amorphous Sb24Ga8Te68
functional: hybrid DFT (HSE06)
remark: a learned potential made the glass
calculated E_g excluding tail states: 1.275 eV

amorphous Ge39Sb19S35.3Se6.7
functional: hybrid DFT (HSE06)
remark: a learned potential made the glass
calculated E_g excluding tail states: 1.599 eV